## NaCl-type terbium mononitride
BLYP results
volume of the unit cell: 125.2 Å³
number of atoms in the cell: 8

## ordered Sn0.5Si0.5C (P3m1)
LDA results
conventional cell volume: 102.9 Å³
number of atoms in the cell: 8

## AgPtB (P-3m1)
PBEsol results
conventional cell volume (Z = 4): 156.5 Å³
volume per atom: 13.04 Å³

## Zr4PtAg (P4/mmm)
HSE06 results
unit cell volume: 124.2 Å³
number of formula units Z: 1

## YBiO4 (P2/c)
r2SCAN results
unit-cell volume (Z = 2): 158.0 Å³

## ZrRuCo2C (P4/mmm)
HISS results
cell volume V: 58.59 Å³
number of formula units Z: 1

## HfTiN2Se (C2/m)
r2SCAN results
unit cell volume (20 atoms): 280.2 Å³

## Cu2HgGeSe2S2 (C2)
r2SCAN results
conventional cell volume (16 atoms): 343.8 Å³
volume per atom: 21.49 Å³

## TaNbN (P4/nmm)
PET-OMAD-S (machine-learned potential) results
volume of the unit cell: 77.69 Å³
number of formula units Z: 2

## LiTiNiIn (F-43m)
r2SCAN results
conventional cell volume: 229.0 Å³
number of formula units Z: 4

## PdZn5 (P-62m)
HSE06 results
volume of the unit cell: 86.56 Å³
number of atoms in the cell: 6

## cesium hexabromohafnate (P-3m1)
PBEsol results
unit cell volume: 310.8 Å³
number of formula units Z: 1

## In3GaSe4 (I-42m)
PET-MAD-S 1.6 (machine-learned potential) results
volume of the conventional unit cell: 436.6 Å³
number of formula units Z: 2

## BaSrZrO4 (P21/c)
r2SCAN results
unit-cell volume: 448.0 Å³
number of atoms in the cell: 28

## Os3Se8 (R-3)
r2SCAN results
unit cell volume (hexagonal axes, 33 atoms): 655.7 Å³

## CrO2Cl2 (Fmm2)
PBE results
volume of the conventional unit cell: 654.2 Å³
number of formula units Z: 4
volume per atom: 32.71 Å³